DFT results

Sr2Ga7Al (space group P-4m2); r2SCAN meta-GGA; volume of the conventional unit cell: 209.6 Å³; number of formula units Z: 1
MgHf2N2S2 (space group R-3m); rev-vdW-DF2; volume of the conventional unit cell (hexagonal axes, Z = 3): 316.9 Å³
Ti3GeC (space group Pnma); r2SCAN meta-GGA; volume of the conventional unit cell: 275.6 Å³; number of atoms in the cell: 20
LuMgHf2N4 (space group Imma); GGA-PBEsol; volume of the conventional unit cell (32 atoms): 371.5 Å³
MgPd5 (space group R32); r2SCAN meta-GGA; volume of the conventional unit cell (hexagonal axes, Z = 3): 272.9 Å³
DyNiAl2 (space group Cmcm); GGA-PBEsol; volume of the conventional unit cell: 277.0 Å³; number of atoms in the cell: 16
YHfFe2Co2 (space group Imm2); GGA-PBE; volume of the conventional unit cell: 177.3 Å³; number of atoms in the cell: 12
Ba2Ag5LaSe5S (space group Cm); r2SCAN meta-GGA; volume of the conventional unit cell (28 atoms): 732.6 Å³; volume per atom: 26.17 Å³